Sr2PdGe3 [No. 69] was studied in DFT-r2SCAN, where its (ρλ)_max (worst transport axis) equals 60.1 ×10⁻¹⁶ Ω m².

Within r2SCAN+rVV10, YAuSnTe3 [No. 63] is found to have a principal component of the electric field gradient at the yttrium site of -3.42 ×10²¹ V/m², a η of the EFG at Y of 0.47, a principal component of the electric field gradient at the tin site of 4.82 ×10²¹ V/m² and a η of the EFG at Sn of 0.35.

Within DFT-r2SCAN, Sc2SiSb [No. 63] is found to have a scandium 3d occupation number per atom of 1.9, an occupied Sc 3d band centre relative to E_F of -2.03 eV, a silicon 3p occupation number per atom of 3.1, an occupied Si 3p band centre relative to E_F of -3.22 eV, an antimony 5s occupation number per atom of 1.6 and an occupied Sb 5s band centre relative to E_F of -9.50 eV.

Within DFT-r2SCAN, the (10-10) surface of BaSn3O4 [P-62c] (ending in Sn over BaO, from the bulk band edges) is found to have a VBM depth below vacuum of 4.56 eV.

The Ba 3d core level of Ba5In4Bi5 [P4nc] (reference: barium, in space group 229) was studied in DFT-r2SCAN, where its E_B referred to the Fermi level equals 779.85 eV, its core-level shift (CLS) equals -0.65 eV, its initial-state contribution to the core-level shift equals -1.11 eV and its BE shift due to core-hole screening equals 0.46 eV.

Within DFT-r2SCAN, SrPtAgGa2 [No. 129] is found to have a platinum 5d occupation number per atom of 9.1, an occupied Pt 5d band centre relative to E_F of -3.51 eV, a silver 4d occupation number per atom of 9.8, an occupied Ag 4d band centre relative to E_F of -5.15 eV, a gallium 4s occupation number per atom of 1.4 and an occupied Ga 4s band centre relative to E_F of -6.41 eV.

Within r2SCAN+rVV10, the (101) surface of Ru2ZnSn [P4/mmm] is found to have a surface formation energy of 1.97 J/m2.

CsPdAu3C6N6 [No. 149] was studied in vdW-DF2 (remark: doubtful: it includes the strain energy of another functional's geometry), where its heat of formation equals 0.10 eV atom⁻¹.

Ni2GeSi [No. 26] was studied in DFT-r2SCAN, where its total e–ph coupling constant equals 0.22, its relative contribution of the three lowest phonon branches to λ equals 23 %, its T_c equals 0.00 K, its anisotropic superconducting transition temperature equals 0.00 K, its electronic heat capacity coefficient renormalised by electron-phonon coupling equals 3.0 mJ/(K² mol of formula units) and its sum of the spin-up and spin-down DOS at the Fermi energy equals 0.26 per eV per atom.

Within DFT-r2SCAN, Sr2BiGaO5 [Cmc21] is found to have an average electron effective mass of 0.76 m_0.

Within r2SCAN+rVV10 with HSE06 band edges, the point defect K_{Dy} in KDyS2 [No. 166] (remark: further charges may be stable) is found to have a number of unpaired spins in the -1 charge state (4f electrons not counted) of 1 and a number of unpaired spins in the -2 charge state (4f electrons not counted) of 0.00.

CsKBe2Br6 [No. 8] was studied in DFT-r2SCAN, where its average electron effective mass equals 0.39 m_0.